Simulation summary

Crystal & Space group & Theory & Remark & Result \\
\hline
BNbO4 & F-43m & DFT-HSE06 & - & unit-cell volume (Z = 4) 433.2 Å³; volume per atom 18.05 Å³ \\
NaGaH4 (sodium gallium hydride) & P4_2/nmc & AM05 & - & unit-cell volume (12 atoms) 157.7 Å³ \\
PdScTe3 & R-3m & r2SCAN+rVV10 & - & unit-cell volume (hexagonal axes, Z = 24) 3208 Å³ \\
Cd2Hg3STe4 & R3m & PET-MAD-S 1.6+D3(BJ) (machine-learned potential) & - & unit-cell volume (hexagonal axes) 981.6 Å³; number of formula units Z 3 \\
Rb2ZrF6 & Fm-3m & DFT-r2SCAN & - & unit-cell volume 684.0 Å³; number of atoms in the cell 36 \\
Sr2Sb2O5 & P2_1/m & DFT-HSE06 & - & unit-cell volume 334.3 Å³; number of formula units Z 2 \\
CaAl2ZrSe6 & I-42m & SevenNet-0 (machine-learned potential) & - & unit-cell volume (Z = 2) 449.7 Å³ \\
InAlTe2 & R-3m & DFT-PBEsol & - & unit-cell volume (hexagonal axes) 328.1 Å³; number of atoms in the cell 12; volume per atom 27.34 Å³ \\
Sn2GeAs4 & P1 & r2SCAN+rVV10 & - & unit-cell volume 317.5 Å³; number of atoms in the cell 14 \\
inverse perovskite Sc3InC & - & DFT-PBEsol & - & unit-cell volume (5 atoms) 91.48 Å³; volume per atom 18.30 Å³ \\
Li2CuAlP2 & P-4m2 & DFT-r2SCAN & - & unit-cell volume (Z = 1) 88.86 Å³ \\
Hf2WS5Te & P3m1 & rVV10 & - & unit-cell volume (9 atoms) 202.1 Å³; volume per atom 22.46 Å³ \\
δ-Ni5Ga3 & - & DFT-PBE & - & unit-cell volume (16 atoms) 191.5 Å³; volume per atom 11.97 Å³ \\
Cu2FeSnS4 (CFTS) & P-42m & DFT-r2SCAN & - & unit-cell volume (8 atoms) 157.6 Å³ \\
PbMoF6 & I4/m & DFT-PBEsol & - & unit-cell volume 321.3 Å³; number of formula units Z 2 \\
fcc hafnium & - & DFT-PBE & - & unit-cell volume 89.85 Å³; number of atoms in the cell 4 \\
RbICl & P-1 & DFT-PBE & - & unit-cell volume (Z = 6) 1171 Å³; volume per atom 65.04 Å³ \\
GaBSb2 & R3m & DFT-r2SCAN & - & unit-cell volume (hexagonal axes) 559.9 Å³; number of atoms in the cell 24; volume per atom 23.33 Å³ \\
V2MoSn & P4/mmm & DFT-r2SCAN & - & unit-cell volume 63.00 Å³; number of formula units Z 1; volume per atom 15.75 Å³ \\
hexagonal H2CdO2 & - & PBE+D3(BJ) & - & unit-cell volume 50.10 Å³; number of formula units Z 1; volume per atom 10.02 Å³ \\
BeSc2P2Te & P-6m2 & DFT-PBEsol & - & unit-cell volume 140.7 Å³; number of formula units Z 1 \\
Hf4NbVGe4 & P4/m & DFT-HSE06 & - & unit-cell volume (Z = 1) 176.0 Å³ \\
MgZnCd5Te7 & Cm & DFT-PBEsol & - & unit-cell volume (Z = 2) 926.3 Å³ \\
zinc-blende aluminum arsenide & - & DFT-r2SCAN & - & unit-cell volume (Z = 4) 183.6 Å³ \\
HfCu2Al & P6_3/mmc & DFT-r2SCAN & - & unit-cell volume 119.6 Å³; number of formula units Z 2 \\
GeO2 (germanium dioxide) & I4_1/amd & DFT-PBE & - & unit-cell volume 134.7 Å³; number of atoms in the cell 12 \\
CdMgAl2Ga2O8 & Imm2 & DFT-PBEsol & - & unit-cell volume 293.4 Å³; number of atoms in the cell 28 \\
La8P4S3 & C2/m & r2SCAN+rVV10 & - & unit-cell volume (Z = 2) 842.1 Å³; volume per atom 28.07 Å³ \\
GaBiO4 & Cmmm & PBEsol+D3(BJ) & - & unit-cell volume 141.5 Å³; number of atoms in the cell 12 \\
Hf2ZrSnTe8 & P2/m & vdW-DF-C09 & - & unit-cell volume 365.0 Å³; number of atoms in the cell 12 \\
MnNbO4 & P2/c & CHGNet 0.3.0 (machine-learned potential) & not the ground state & unit-cell volume 137.6 Å³; number of formula units Z 2 \\
CaZrO3 & Cm & MACE-MPA-0 (machine-learned potential) & - & unit-cell volume (Z = 6) 405.0 Å³ \\